{"formula": "non-crystalline Si0.61Y0.39O1.08N0.48", "xc": "r²SCAN+rVV10", "remark": "a learned potential made the glass", "harmonic lattice specific heat CV at 500 K [J/g·K]": 0.695, "harmonic lattice specific heat CV at 600 K [J/g·K]": 0.733}
{"formula": "Ag4In3Sc2", "sg": "No. 164", "xc": "DFT (r2SCAN)", "interband part of Im ε(ω) at a photon energy of 3 eV": 14, "interband part of Im ε(ω) at a photon energy of 5 eV": 5.2}
{"formula": "AgCu6O8", "sg": "No. 31", "xc": "DFT (r2SCAN)", "remark": "the magnetic order is undecided", "magnetic moment [μ_B/atom]": 0.00}
{"formula": "LuSiTi", "sg": "No. 129", "xc": "DFT (r2SCAN)", "Ti–Si nearest-neighbor distance [angstrom]": 2.70, "Lu–Si nearest-neighbor distance [angstrom]": 2.90}
{"formula": "Sc2Pt4SnSi", "sg": "Amm2", "xc": "DFT (r2SCAN)", "reflectivity (450 nm) [%]": 46, "reflectivity (550 nm) [%]": 49, "reflectivity (633 nm) [%]": 48, "reflectivity (650 nm) [%]": 48}
{"formula": "In5P3S3", "sg": "No. 25", "case": "at 600 K", "xc": "r²SCAN+rVV10", "percentage ratio of third-order to harmonic forces under classical thermal sampling": 26, "four-phonon scattering as a percentage of all scattering of heat-carrying phonons": 38, "tunnelling contribution as a percentage of thermal conductivity": 6}
{"formula": "Nb2O9Sr4", "sg": "No. 2", "xc": "DFT (r2SCAN)", "avg. Bader charge (Sr) [e]": 1.61, "avg. Bader charge (Nb) [e]": 2.82, "avg. Bader charge (O) [e]": -1.34}
{"formula": "Cu8Zn3", "sg": "No. 12", "xc": "DFT (r2SCAN)", "3d-projected electron count per Cu site in the occupied bands": 9.8, "centre of gravity of the occupied Cu 3d states with respect to the Fermi energy [eV]": -3.23, "3d-projected electron count per Zn site in the occupied bands": 10, "centre of gravity of the occupied Zn 3d states with respect to the Fermi energy [eV]": -7.73}